Computed values

formula  space group  method  static index of refraction (electronic only)  ε_inf  refractive index n (λ = 589 nm)  Δn (long-wavelength limit)  optical anisotropy Δn (589 nm)  V-number
Sr₃Zr₂O₇  I4/mmm  r2SCAN shifted to the HSE06 gap  1.93  3.73  1.97  0.028  0.030  38